Compound  Space group  Functional  Result
CoNiZn₂  #139  DFT-HSE06  unit cell volume 93.06 Å³; number of atoms in the cell 8
K₄TlMn₃Br₁₂  #229  r2SCAN+U+rVV10  cell volume V (Z = 2) 1265 Å³; volume per atom 31.62 Å³
Ag2V2TiS6  C2/m  DFT-PBEsol  unit-cell volume (22 atoms) 412.2 Å³
Hg₉Sc₂Ge₄F₂₄  #2  r2SCAN+D4  cell volume V (39 atoms) 606.1 Å³; volume per atom 15.54 Å³
CuAlGeSiP₄  #82  DFT-r2SCAN  conventional cell volume 302.9 Å³; number of formula units Z 2
Ba₃Pd₈In  #160  DFT-r2SCAN  cell volume V (hexagonal axes, Z = 3) 742.7 Å³
AlB  R-3m  DFT-r2SCAN  unit cell volume (hexagonal axes) 126.3 Å³; number of formula units Z 6
In4GaBP6  C222  DFT-PBEsol  unit cell volume (24 atoms) 520.6 Å³
YSc₂In₃N₆  #8  DFT-PBEsol  unit cell volume (Z = 2) 296.3 Å³
NaGaS2  I-42d  vdW-DF3-opt2  unit-cell volume (Z = 4) 362.1 Å³
Nb₃Se₃S  #176  DFT-r2SCAN  volume of the conventional unit cell 293.0 Å³; number of formula units Z 2
Re₂AlB₂  #65  DFT (LDA)  cell volume V 104.4 Å³; number of formula units Z 2
InGaGe  P63/mmc  PBE+D3  cell volume V 138.9 Å³; number of formula units Z 2
ZrNi2Zn3  P6/mmm  PET-OMat-S (machine-learned potential)  conventional cell volume (Z = 1) 86.32 Å³
ZrOSe  #198  DFT-r2SCAN  cell volume (12 atoms) 199.7 Å³
Mg₂Rh₄PdB₂As  #127  DFT-r2SCAN  unit-cell volume (20 atoms) 260.2 Å³